Computed values

Formula & Space group & Case & Functional & Remark & Result \\
\hline
RbKMg2Sb2 & P4mm & - & r2SCAN meta-GGA & - & Voigt–Reuss–Hill shear modulus 14.60 GPa; E$_{VRH}$ 36.27 GPa; elastic tensor component C$_{11}$ 56.54 GPa; elastic tensor component C$_{12}$ 7.63 GPa; elastic tensor component C$_{13}$ 13.57 GPa; elastic tensor component C$_{33}$ 32.75 GPa \\
Pd2 Te1 & - & film with its surfaces parallel to the (001) planes, with a thickness of about 12 Å & DFT (PBEsol) & - & vacuum work function 4.48 eV \\
Hg2 Se3 Zn1 & P3m1 & under an applied pressure of 2 GPa & r2SCAN meta-GGA & - & lowest ω$_{opt}$(Γ) (< 0 if imaginary) 14.89 cm^-1 \\
Ba1 Cd1 F6 Tl2 & P2$_{1}$/c & - & r2SCAN meta-GGA & - & V$_{zz}$(Tl) 3.63 ×10²¹ V/m²; Tl quadrupolar asymmetry parameter η$_{Q}$ 0.86; V$_{zz}$(Ba) -14.8 ×10²¹ V/m²; Ba quadrupolar asymmetry parameter η$_{Q}$ 0.28; unsigned quadrupole coupling constant (QCC) of Ba 84.6 MHz; highest pure quadrupole resonance frequency of barium 42.8 MHz \\
In3NAs2 & P3m1 & - & DFT-LDA & - & density of electronic states g(E) within roughly 0.4 eV on either side of the Fermi level 0.128 states/eV per atom \\
Ba2BiInO6 & Fm-3m & electrons & r2SCAN with spin–orbit coupling & The undoped crystal's own electrons and holes change the coefficient by 10 μV/K or more up to 10¹⁸ per cm³ at 300 K, up to 10¹⁹ at 600 K and up to 10¹⁹ at 900 K, and the second set's often at heavier doping and lower temperature too. Those values hang on the gap, and on giving electrons and holes the same relaxation time. r2SCAN usually makes a gap too narrow. HSE06 gives these bands a gap of 0.89 eV & Seebeck coefficient S at T = 900 K and doping concentration 1e+18 cm⁻³ -74 uV/K; Seebeck coefficient S at T = 900 K and doping concentration 1e+19 cm⁻³ -78 uV/K; Seebeck coefficient S at T = 900 K and doping concentration 1e+20 cm⁻³ -66 uV/K \\
BaAgP3O9 & P212121 & interstitial Ba, in the growth that favours it most & r2SCAN with HSE06 band edges & further charges may be stable & formation energy E$_{f}$ of the defect with charge +1 for a Fermi level at the top of the valence band 2.82 eV; formation energy E$_{f}$ of the defect with charge 0 for a Fermi level at the top of the valence band 6.35 eV \\
TeO3 & R-3c & (21-31) surface & r2SCAN+rVV10 & - & VBM depth below vacuum 6.35 eV \\